Simulation summary

AgAuLa$_2$Sn$_2$ [P3m1, #156] | r2SCAN meta-GGA | electronic DOS at the Fermi energy 0.080 per eV per atom